1. VZrCrRu [P4mm]: r²SCAN (remark: doubtful) lowest optical phonon at the zone centre (negative if imaginary) 129.6 cm⁻¹